First-principles data

- V4MoMn5 intermetallic [P4/mmm], (110) slab, 8.1 Å thick layer: r2SCAN+rVV10 (remark: doubtful: it includes the strain energy of another functional's geometry) surface energy γ 3.7 J/m²